Task: estimate the r²SCAN result for Fe3Ti2N3 [I4/mmm, #139].
Answer: conventional cell volume 163.4 Å³ and number of formula units Z 2

Q: What does r²SCAN give for LaZrSn [I4/mmm, #139]?
A: The conventional cell volume (Z = 4) is 352.7 Å³.

Q: What does HSE give for Sr6AlGaO2 [Fm-3m, #225]?
A: The conventional cell volume is 1094 Å³ and the number of formula units Z is 4.

Task: estimate the MS-B86bl result for Au7Ge [Fm-3m, #225].
Answer: conventional cell volume 549.6 Å³ and number of formula units Z 4